Crystal; Space group; Functional; Result
LaTaO4; C2/c; DFT (r2SCAN); "unit-cell volume 331.7 Å³; number of atoms in the cell 24"
WC-type NV; #187; DFT (LDA); "unit-cell volume (2 atoms) 16.36 Å³; volume per atom 8.180 Å³"
cubic Fe2Y; #227; PET-OMat-S (machine-learned potential); "unit-cell volume 380.2 Å³; number of atoms in the cell 24; volume per atom 15.84 Å³"
triclinic P2Se7W; #1; r2SCAN+rVV10; unit-cell volume (Z = 4) 1063 Å³
SnGeS2; R-3m; DFT (PBE); "unit-cell volume (hexagonal axes) 269.8 Å³; number of atoms in the cell 12"
rhombohedral GeN2Zn; #166; PBE+D3(BJ); "unit-cell volume (hexagonal axes) 116.4 Å³; number of formula units Z 3"
Au3CuIn2; P4mm; SevenNet-0 (machine-learned potential); unit-cell volume (6 atoms) 112.1 Å³
trigonal Sb4Sn5Te3; #156; rev-vdW-DF2; "unit-cell volume 367.8 Å³; number of formula units Z 1; volume per atom 30.65 Å³"
rhombohedral CaN2Ta; #166; MACE-MPA-0 (machine-learned potential); unit-cell volume (hexagonal axes, 12 atoms) 146.5 Å³
MnF3; P-1; r2SCAN+U; "unit-cell volume 207.8 Å³; number of atoms in the cell 16; volume per atom 12.99 Å³"
ScSi2; Fm-3m; DFT (PBEsol); unit-cell volume (12 atoms) 233.0 Å³
trigonal InSbSn; #156; r2SCAN+rVV10; unit-cell volume (3 atoms) 86.58 Å³
hexagonal GaO3Sc; #194; DFT (r2SCAN); "unit-cell volume 110.8 Å³; number of atoms in the cell 10; volume per atom 11.08 Å³"
SnPb2SiO8; Cmmm; DFT (r2SCAN); "unit-cell volume 283.7 Å³; number of formula units Z 2; volume per atom 11.82 Å³"
tetragonal Cu3SbTe4; #121; DFT (PBEsol); "unit-cell volume 434.0 Å³; number of atoms in the cell 16"
trigonal Cd6SSeTe4; #164; MACE-MPA-0 (machine-learned potential); unit-cell volume (12 atoms) 320.3 Å³